Calculated properties

Within r2SCAN, SrMg9Pd3 [C2/m] is found to have a unit cell volume (26 atoms) of 541.1 Å³ and a volume per atom of 20.81 Å³.

RbNiHfF7 [Cmcm] was studied in PBE+U, where its unit cell volume (40 atoms) equals 595.6 Å³.

TaNb2Au6 [R-3m] was studied in r2SCAN, where its unit cell volume (hexagonal axes) equals 463.8 Å³, its number of formula units Z equals 3 and its volume per atom equals 17.18 Å³.

Mg2SnGeN4 [Pmn2_1] was studied in r²SCAN+rVV10, where its unit cell volume equals 202.7 Å³ and its number of formula units Z equals 2.